Calculated properties

## Li₃CoFe₂O₆ in No. 12
r2SCAN results
maximum magnetic moment on an individual atom: 3.91 μB
μ0M: 0.00 T
E(lowest non-FM order) − E(FM): -3 meV per magnetic atom

## MnSb₂Se₅ in No. 11
HSE06+D3 results
remark: the magnetic order is undecided
maximum magnetic moment on an individual atom: 4.38 μB
μ0M: 0.00 T
E(lowest non-FM order) − E(FM): -30 meV per magnetic atom